1. Cu2CdSiS3Se in Cm: rev-vdW-DF2+U conventional cell volume 322.7 Å³, number of atoms in the cell 16
2. KAuC2 in P4/mmm: GGA-PBEsol unit-cell volume (Z = 1) 92.66 Å³
3. Pb2TiO4 in No. 135: r2SCANh volume of the unit cell (Z = 4) 451.6 Å³
4. Zn24V15SbO64 in Cm: r2SCAN meta-GGA unit cell volume (Z = 2) 2317 Å³, volume per atom 11.14 Å³
5. Ta2NbRu3Ni3Cu3 in No. 2: GGA-PBEsol volume of the conventional unit cell (12 atoms) 156.2 Å³
6. Nb3TeBr3Cl4 in P3m1: r2SCAN+D4 unit cell volume (Z = 1) 292.6 Å³, volume per atom 26.60 Å³
7. La2Pt2CuAuZn4 in No. 115: r2SCAN meta-GGA unit cell volume 194.2 Å³, number of atoms in the cell 10
8. erbium orthovanadate in No. 141: LAK volume of the conventional unit cell (Z = 4) 316.8 Å³
9. ThRu3Si2 in No. 191: GGA-PBE conventional cell volume 99.48 Å³, number of atoms in the cell 6
10. Ti3TaAl2C2 in No. 164: GGA-PBEsol conventional cell volume 220.1 Å³, number of atoms in the cell 16
11. In3SbTe6 in No. 160: PBE+D3(BJ) unit-cell volume (hexagonal axes) 911.5 Å³, number of formula units Z 3, volume per atom 30.38 Å³
12. ZnAl2HfN4 in No. 121: r2SCAN meta-GGA unit-cell volume 189.5 Å³, number of atoms in the cell 16
13. BaLu2Te4 in No. 62: r2SCAN+rVV10 unit cell volume (Z = 4) 949.2 Å³, volume per atom 33.90 Å³
14. icosahedral boron arsenide (B6As): HSE06+D3 volume of the conventional unit cell (hexagonal axes) 375.9 Å³, number of atoms in the cell 42
15. Ag2Ta3TeS6 in Amm2: r2SCAN meta-GGA unit cell volume (Z = 2) 470.9 Å³, volume per atom 19.62 Å³
16. Zr3Nb3CN5 in Cm: GGA-PBEsol unit-cell volume (24 atoms) 268.9 Å³
17. Ba2RhO4 in No. 139: GGA-PBEsol unit cell volume (14 atoms) 207.3 Å³, volume per atom 14.81 Å³
18. Bi3SbSe4Cl4 in No. 8: HSE06+D3(BJ) volume of the unit cell (Z = 2) 679.8 Å³
19. TaNbV2O10 in Pm: GGA-PBE unit cell volume 187.5 Å³, number of formula units Z 1
20. LiScSTe in No. 156: HISS unit cell volume (Z = 1) 95.13 Å³, volume per atom 23.78 Å³
21. cubic copper(I) telluride: RPBE unit cell volume (Z = 4) 244.6 Å³
22. indium oxide in No. 62: HSE06 hybrid DFT volume of the unit cell 241.9 Å³, number of atoms in the cell 20, volume per atom 12.09 Å³
23. K2CuVSe2S2 in No. 2: r2SCAN meta-GGA unit cell volume 840.6 Å³, number of atoms in the cell 32
24. Pd2AgAu3 in Amm2: r2SCAN meta-GGA cell volume (24 atoms) 397.9 Å³